Computed values

Formula, Symmetry, System, Functional, Remark, Result
LiGaRh4O8, F-43m, electrons, r2SCAN + spin-orbit coupling, "The undoped crystal's own electrons and holes change the coefficient by 10 μV/K or more up to 10¹⁸ per cm³ at 900 K, and the second set's often at heavier doping and lower temperature too. Those values hang on the gap, and on giving electrons and holes the same relaxation time. r2SCAN usually makes a gap too narrow. HSE06 gives these bands a gap of 2.67 eV", absolute Seebeck coefficient S(T = 900 K) at doping level N = 1e+18 cm⁻³ -637 μV K⁻¹; absolute Seebeck coefficient S(T = 900 K) at doping level N = 1e+19 cm⁻³ -465 μV K⁻¹; absolute Seebeck coefficient S(T = 900 K) at doping level N = 1e+20 cm⁻³ -272 μV K⁻¹; absolute Seebeck coefficient S(T = 900 K) at doping level N = 1e+21 cm⁻³ -109 μV K⁻¹
La₂ZnO₄, #62, holes, HSE06 + spin-orbit coupling, -, absolute Seebeck coefficient S(T = 900 K) at doping level N = 1e+18 cm⁻³ 822 μV K⁻¹; absolute Seebeck coefficient S(T = 900 K) at doping level N = 1e+19 cm⁻³ 624 μV K⁻¹; absolute Seebeck coefficient S(T = 900 K) at doping level N = 1e+20 cm⁻³ 426 μV K⁻¹; absolute Seebeck coefficient S(T = 900 K) at doping level N = 1e+21 cm⁻³ 230 μV K⁻¹
Ba₂MgBi₂, #72, holes, r2SCAN + spin-orbit coupling, "The undoped crystal's own electrons and holes change the coefficient by 10 μV/K or more up to 10¹⁸ per cm³ at 600 K and up to 10¹⁹ at 900 K, and the second set's often at heavier doping and lower temperature too. Those values hang on the gap, and on giving electrons and holes the same relaxation time. r2SCAN usually makes a gap too narrow. HSE06 gives these bands a gap of 0.51 eV", absolute Seebeck coefficient S(T = 900 K) at doping level N = 1e+18 cm⁻³ 14 μV K⁻¹; absolute Seebeck coefficient S(T = 900 K) at doping level N = 1e+19 cm⁻³ 190 μV K⁻¹; absolute Seebeck coefficient S(T = 900 K) at doping level N = 1e+20 cm⁻³ 238 μV K⁻¹; absolute Seebeck coefficient S(T = 900 K) at doping level N = 1e+21 cm⁻³ 86 μV K⁻¹
SrCa₂Te₃, #71, n-type conduction, HSE06 + spin-orbit coupling, -, absolute Seebeck coefficient S(T = 900 K) at doping level N = 1e+18 cm⁻³ -620 μV K⁻¹; absolute Seebeck coefficient S(T = 900 K) at doping level N = 1e+19 cm⁻³ -422 μV K⁻¹; absolute Seebeck coefficient S(T = 900 K) at doping level N = 1e+20 cm⁻³ -230 μV K⁻¹; absolute Seebeck coefficient S(T = 900 K) at doping level N = 1e+21 cm⁻³ -80 μV K⁻¹
ordered BaTe₀.₅Se₀.₅, #59, n-type conduction, r2SCAN + spin-orbit coupling, -, absolute Seebeck coefficient S(T = 900 K) at doping level N = 1e+18 cm⁻³ -637 μV K⁻¹; absolute Seebeck coefficient S(T = 900 K) at doping level N = 1e+19 cm⁻³ -439 μV K⁻¹; absolute Seebeck coefficient S(T = 900 K) at doping level N = 1e+20 cm⁻³ -246 μV K⁻¹; absolute Seebeck coefficient S(T = 900 K) at doping level N = 1e+21 cm⁻³ -87 μV K⁻¹
Na2HPO4·H2O, P-1, holes, HSE06 + spin-orbit coupling, "The holes are so heavy that they may hop rather than move in bands, which the calculation assumes", absolute Seebeck coefficient S(T = 900 K) at doping level N = 1e+18 cm⁻³ 865 μV K⁻¹; absolute Seebeck coefficient S(T = 900 K) at doping level N = 1e+19 cm⁻³ 666 μV K⁻¹; absolute Seebeck coefficient S(T = 900 K) at doping level N = 1e+20 cm⁻³ 468 μV K⁻¹; absolute Seebeck coefficient S(T = 900 K) at doping level N = 1e+21 cm⁻³ 268 μV K⁻¹
In₄P₆N₁₂S, #8, n-type conduction, r2SCAN + spin-orbit coupling, "The undoped crystal's own electrons and holes change the coefficient by 10 μV/K or more up to 10¹⁹ per cm³ at 900 K, and the second set's often at heavier doping and lower temperature too. Those values hang on the gap, and on giving electrons and holes the same relaxation time. r2SCAN usually makes a gap too narrow. HSE06 gives these bands a gap of 1.52 eV", absolute Seebeck coefficient S(T = 900 K) at doping level N = 1e+18 cm⁻³ -333 μV K⁻¹; absolute Seebeck coefficient S(T = 900 K) at doping level N = 1e+19 cm⁻³ -514 μV K⁻¹; absolute Seebeck coefficient S(T = 900 K) at doping level N = 1e+20 cm⁻³ -331 μV K⁻¹; absolute Seebeck coefficient S(T = 900 K) at doping level N = 1e+21 cm⁻³ -148 μV K⁻¹
AgPS3, C2/m, electrons, HSE06 + spin-orbit coupling, -, absolute Seebeck coefficient S(T = 900 K) at doping level N = 1e+18 cm⁻³ -701 μV K⁻¹; absolute Seebeck coefficient S(T = 900 K) at doping level N = 1e+19 cm⁻³ -503 μV K⁻¹; absolute Seebeck coefficient S(T = 900 K) at doping level N = 1e+20 cm⁻³ -308 μV K⁻¹; absolute Seebeck coefficient S(T = 900 K) at doping level N = 1e+21 cm⁻³ -135 μV K⁻¹
AuSbTe, #15, holes, HSE06 + spin-orbit coupling, -, absolute Seebeck coefficient S(T = 900 K) at doping level N = 1e+18 cm⁻³ -71 μV K⁻¹; absolute Seebeck coefficient S(T = 900 K) at doping level N = 1e+19 cm⁻³ 5 μV K⁻¹; absolute Seebeck coefficient S(T = 900 K) at doping level N = 1e+20 cm⁻³ 264 μV K⁻¹; absolute Seebeck coefficient S(T = 900 K) at doping level N = 1e+21 cm⁻³ 132 μV K⁻¹
beta-Ag₃VO₄, -, holes, r2SCAN + spin-orbit coupling, "The undoped crystal's own electrons and holes change the coefficient by 10 μV/K or more up to 10¹⁸ per cm³ at 600 K and up to 10¹⁹ at 900 K, and the second set's often at heavier doping and lower temperature too. Those values, of which some even have their sign reversed, hang on the gap, and on giving electrons and holes the same relaxation time. r2SCAN usually makes a gap too narrow. HSE06 gives these bands a gap of 1.98 eV", absolute Seebeck coefficient S(T = 900 K) at doping level N = 1e+18 cm⁻³ -233 μV K⁻¹; absolute Seebeck coefficient S(T = 900 K) at doping level N = 1e+19 cm⁻³ 450 μV K⁻¹; absolute Seebeck coefficient S(T = 900 K) at doping level N = 1e+20 cm⁻³ 407 μV K⁻¹; absolute Seebeck coefficient S(T = 900 K) at doping level N = 1e+21 cm⁻³ 213 μV K⁻¹
In₂GaAs₃, #119, n-type conduction, r2SCAN + spin-orbit coupling, "The undoped crystal's own electrons and holes change the coefficient by 10 μV/K or more up to 10¹⁸ per cm³ at 600 K and up to 10¹⁸ at 900 K, and the second set's often at heavier doping and lower temperature too. Those values hang on the gap, and on giving electrons and holes the same relaxation time. r2SCAN usually makes a gap too narrow. HSE06 gives these bands a gap of 0.49 eV", absolute Seebeck coefficient S(T = 900 K) at doping level N = 1e+18 cm⁻³ -118 μV K⁻¹; absolute Seebeck coefficient S(T = 900 K) at doping level N = 1e+19 cm⁻³ -100 μV K⁻¹
Ruddlesden-Popper Sr₂SnO₄, #139, holes, r2SCAN + spin-orbit coupling, -, absolute Seebeck coefficient S(T = 900 K) at doping level N = 1e+18 cm⁻³ 780 μV K⁻¹; absolute Seebeck coefficient S(T = 900 K) at doping level N = 1e+19 cm⁻³ 582 μV K⁻¹; absolute Seebeck coefficient S(T = 900 K) at doping level N = 1e+20 cm⁻³ 384 μV K⁻¹; absolute Seebeck coefficient S(T = 900 K) at doping level N = 1e+21 cm⁻³ 193 μV K⁻¹
SrZr(BO3)2, R-3, electrons, r2SCAN + spin-orbit coupling, -, absolute Seebeck coefficient S(T = 900 K) at doping level N = 1e+18 cm⁻³ -818 μV K⁻¹; absolute Seebeck coefficient S(T = 900 K) at doping level N = 1e+19 cm⁻³ -620 μV K⁻¹; absolute Seebeck coefficient S(T = 900 K) at doping level N = 1e+20 cm⁻³ -421 μV K⁻¹; absolute Seebeck coefficient S(T = 900 K) at doping level N = 1e+21 cm⁻³ -224 μV K⁻¹
Cu₂HgSnSe₂S₂, #42, holes, HSE06 + spin-orbit coupling, -, absolute Seebeck coefficient S(T = 900 K) at doping level N = 1e+18 cm⁻³ -69 μV K⁻¹; absolute Seebeck coefficient S(T = 900 K) at doping level N = 1e+19 cm⁻³ 454 μV K⁻¹; absolute Seebeck coefficient S(T = 900 K) at doping level N = 1e+20 cm⁻³ 318 μV K⁻¹; absolute Seebeck coefficient S(T = 900 K) at doping level N = 1e+21 cm⁻³ 146 μV K⁻¹
GaSi3C3N, Pm, electrons, HSE06 + spin-orbit coupling, -, absolute Seebeck coefficient S(T = 900 K) at doping level N = 1e+18 cm⁻³ -593 μV K⁻¹; absolute Seebeck coefficient S(T = 900 K) at doping level N = 1e+19 cm⁻³ -396 μV K⁻¹; absolute Seebeck coefficient S(T = 900 K) at doping level N = 1e+20 cm⁻³ -210 μV K⁻¹; absolute Seebeck coefficient S(T = 900 K) at doping level N = 1e+21 cm⁻³ -97 μV K⁻¹
RbBe₂F₅, #5, n-type conduction, HSE06 + spin-orbit coupling, -, absolute Seebeck coefficient S(T = 900 K) at doping level N = 1e+18 cm⁻³ -567 μV K⁻¹; absolute Seebeck coefficient S(T = 900 K) at doping level N = 1e+19 cm⁻³ -370 μV K⁻¹; absolute Seebeck coefficient S(T = 900 K) at doping level N = 1e+20 cm⁻³ -182 μV K⁻¹
La₂MgO₄, #139, holes, HSE06 + spin-orbit coupling, -, absolute Seebeck coefficient S(T = 900 K) at doping level N = 1e+18 cm⁻³ 814 μV K⁻¹; absolute Seebeck coefficient S(T = 900 K) at doping level N = 1e+19 cm⁻³ 616 μV K⁻¹; absolute Seebeck coefficient S(T = 900 K) at doping level N = 1e+20 cm⁻³ 419 μV K⁻¹; absolute Seebeck coefficient S(T = 900 K) at doping level N = 1e+21 cm⁻³ 229 μV K⁻¹
Sr₂Bi₂O₂Se₃, #12, holes, r2SCAN + spin-orbit coupling, "The undoped crystal's own electrons and holes change the coefficient by 10 μV/K or more up to 10¹⁸ per cm³ at 900 K, and the second set's often at heavier doping and lower temperature too. Those values hang on the gap, and on giving electrons and holes the same relaxation time. r2SCAN usually makes a gap too narrow. HSE06 gives these bands a gap of 1.24 eV", absolute Seebeck coefficient S(T = 900 K) at doping level N = 1e+18 cm⁻³ 582 μV K⁻¹; absolute Seebeck coefficient S(T = 900 K) at doping level N = 1e+19 cm⁻³ 431 μV K⁻¹; absolute Seebeck coefficient S(T = 900 K) at doping level N = 1e+20 cm⁻³ 246 μV K⁻¹; absolute Seebeck coefficient S(T = 900 K) at doping level N = 1e+21 cm⁻³ 92 μV K⁻¹
LiScS₂, #166, n-type conduction, HSE06 + spin-orbit coupling, -, absolute Seebeck coefficient S(T = 900 K) at doping level N = 1e+18 cm⁻³ -686 μV K⁻¹; absolute Seebeck coefficient S(T = 900 K) at doping level N = 1e+19 cm⁻³ -488 μV K⁻¹; absolute Seebeck coefficient S(T = 900 K) at doping level N = 1e+20 cm⁻³ -293 μV K⁻¹; absolute Seebeck coefficient S(T = 900 K) at doping level N = 1e+21 cm⁻³ -123 μV K⁻¹
Bi₃InS₆, #36, holes, HSE06 + spin-orbit coupling, -, absolute Seebeck coefficient S(T = 900 K) at doping level N = 1e+18 cm⁻³ 779 μV K⁻¹; absolute Seebeck coefficient S(T = 900 K) at doping level N = 1e+19 cm⁻³ 592 μV K⁻¹; absolute Seebeck coefficient S(T = 900 K) at doping level N = 1e+20 cm⁻³ 393 μV K⁻¹; absolute Seebeck coefficient S(T = 900 K) at doping level N = 1e+21 cm⁻³ 195 μV K⁻¹
SrZn₂WN₄, #121, holes, HSE06 + spin-orbit coupling, -, absolute Seebeck coefficient S(T = 900 K) at doping level N = 1e+18 cm⁻³ 817 μV K⁻¹; absolute Seebeck coefficient S(T = 900 K) at doping level N = 1e+19 cm⁻³ 618 μV K⁻¹; absolute Seebeck coefficient S(T = 900 K) at doping level N = 1e+20 cm⁻³ 422 μV K⁻¹; absolute Seebeck coefficient S(T = 900 K) at doping level N = 1e+21 cm⁻³ 239 μV K⁻¹
InSb₂S₄Cl, #12, n-type conduction, HSE06 + spin-orbit coupling, -, absolute Seebeck coefficient S(T = 900 K) at doping level N = 1e+18 cm⁻³ -616 μV K⁻¹; absolute Seebeck coefficient S(T = 900 K) at doping level N = 1e+19 cm⁻³ -418 μV K⁻¹; absolute Seebeck coefficient S(T = 900 K) at doping level N = 1e+20 cm⁻³ -220 μV K⁻¹; absolute Seebeck coefficient S(T = 900 K) at doping level N = 1e+21 cm⁻³ -59 μV K⁻¹
Tl₂Au₂P₂Se₆, #12, n-type conduction, HSE06 + spin-orbit coupling, -, absolute Seebeck coefficient S(T = 900 K) at doping level N = 1e+18 cm⁻³ -606 μV K⁻¹; absolute Seebeck coefficient S(T = 900 K) at doping level N = 1e+19 cm⁻³ -409 μV K⁻¹; absolute Seebeck coefficient S(T = 900 K) at doping level N = 1e+20 cm⁻³ -220 μV K⁻¹; absolute Seebeck coefficient S(T = 900 K) at doping level N = 1e+21 cm⁻³ -73 μV K⁻¹
Sr₂AlO₃F, #129, n-type conduction, HSE06 + spin-orbit coupling, -, absolute Seebeck coefficient S(T = 900 K) at doping level N = 1e+18 cm⁻³ -561 μV K⁻¹; absolute Seebeck coefficient S(T = 900 K) at doping level N = 1e+19 cm⁻³ -364 μV K⁻¹; absolute Seebeck coefficient S(T = 900 K) at doping level N = 1e+20 cm⁻³ -182 μV K⁻¹; absolute Seebeck coefficient S(T = 900 K) at doping level N = 1e+21 cm⁻³ -67 μV K⁻¹
RbBrO₃, #160, n-type conduction, HSE06 + spin-orbit coupling, -, absolute Seebeck coefficient S(T = 900 K) at doping level N = 1e+18 cm⁻³ -657 μV K⁻¹; absolute Seebeck coefficient S(T = 900 K) at doping level N = 1e+19 cm⁻³ -460 μV K⁻¹; absolute Seebeck coefficient S(T = 900 K) at doping level N = 1e+20 cm⁻³ -272 μV K⁻¹; absolute Seebeck coefficient S(T = 900 K) at doping level N = 1e+21 cm⁻³ -127 μV K⁻¹
Ag2CdSiTe4, I-42m, electrons, HSE06 + spin-orbit coupling, -, absolute Seebeck coefficient S(T = 900 K) at doping level N = 1e+18 cm⁻³ -441 μV K⁻¹; absolute Seebeck coefficient S(T = 900 K) at doping level N = 1e+19 cm⁻³ -267 μV K⁻¹; absolute Seebeck coefficient S(T = 900 K) at doping level N = 1e+20 cm⁻³ -153 μV K⁻¹
CuP₁₀, #2, n-type conduction, r2SCAN + spin-orbit coupling, "The undoped crystal's own electrons and holes change the coefficient by 10 μV/K or more up to 10¹⁸ per cm³ at 900 K, and the second set's often at heavier doping and lower temperature too. Those values hang on the gap, and on giving electrons and holes the same relaxation time. r2SCAN usually makes a gap too narrow. HSE06 gives these bands a gap of 1.67 eV", absolute Seebeck coefficient S(T = 900 K) at doping level N = 1e+18 cm⁻³ -614 μV K⁻¹; absolute Seebeck coefficient S(T = 900 K) at doping level N = 1e+19 cm⁻³ -476 μV K⁻¹; absolute Seebeck coefficient S(T = 900 K) at doping level N = 1e+20 cm⁻³ -280 μV K⁻¹; absolute Seebeck coefficient S(T = 900 K) at doping level N = 1e+21 cm⁻³ -98 μV K⁻¹
NiAs-type MgTe, P63/mmc, holes, r2SCAN + spin-orbit coupling, "The undoped crystal's own electrons and holes change the coefficient by 10 μV/K or more up to 10¹⁸ per cm³ at 900 K, and the second set's often at heavier doping and lower temperature too. Those values hang on the gap, and on giving electrons and holes the same relaxation time. r2SCAN usually makes a gap too narrow. HSE06 gives these bands a gap of 1.24 eV", absolute Seebeck coefficient S(T = 900 K) at doping level N = 1e+18 cm⁻³ 652 μV K⁻¹; absolute Seebeck coefficient S(T = 900 K) at doping level N = 1e+19 cm⁻³ 466 μV K⁻¹; absolute Seebeck coefficient S(T = 900 K) at doping level N = 1e+20 cm⁻³ 274 μV K⁻¹; absolute Seebeck coefficient S(T = 900 K) at doping level N = 1e+21 cm⁻³ 116 μV K⁻¹
Ba₂TeO₅, #15, holes, HSE06 + spin-orbit coupling, "The holes are so heavy that they may hop rather than move in bands, which the calculation assumes", absolute Seebeck coefficient S(T = 900 K) at doping level N = 1e+18 cm⁻³ 860 μV K⁻¹; absolute Seebeck coefficient S(T = 900 K) at doping level N = 1e+19 cm⁻³ 662 μV K⁻¹; absolute Seebeck coefficient S(T = 900 K) at doping level N = 1e+20 cm⁻³ 463 μV K⁻¹; absolute Seebeck coefficient S(T = 900 K) at doping level N = 1e+21 cm⁻³ 265 μV K⁻¹
SrZrSiO₅, #15, n-type conduction, r2SCAN + spin-orbit coupling, -, absolute Seebeck coefficient S(T = 900 K) at doping level N = 1e+18 cm⁻³ -722 μV K⁻¹; absolute Seebeck coefficient S(T = 900 K) at doping level N = 1e+19 cm⁻³ -524 μV K⁻¹; absolute Seebeck coefficient S(T = 900 K) at doping level N = 1e+20 cm⁻³ -329 μV K⁻¹; absolute Seebeck coefficient S(T = 900 K) at doping level N = 1e+21 cm⁻³ -155 μV K⁻¹
HfSe2, R-3m, holes, HSE06 + spin-orbit coupling, -, absolute Seebeck coefficient S(T = 900 K) at doping level N = 1e+18 cm⁻³ 344 μV K⁻¹; absolute Seebeck coefficient S(T = 900 K) at doping level N = 1e+19 cm⁻³ 384 μV K⁻¹; absolute Seebeck coefficient S(T = 900 K) at doping level N = 1e+20 cm⁻³ 208 μV K⁻¹; absolute Seebeck coefficient S(T = 900 K) at doping level N = 1e+21 cm⁻³ 81 μV K⁻¹
CdBeS₂, #115, holes, HSE06 + spin-orbit coupling, -, absolute Seebeck coefficient S(T = 900 K) at doping level N = 1e+18 cm⁻³ 705 μV K⁻¹; absolute Seebeck coefficient S(T = 900 K) at doping level N = 1e+19 cm⁻³ 508 μV K⁻¹; absolute Seebeck coefficient S(T = 900 K) at doping level N = 1e+20 cm⁻³ 313 μV K⁻¹; absolute Seebeck coefficient S(T = 900 K) at doping level N = 1e+21 cm⁻³ 146 μV K⁻¹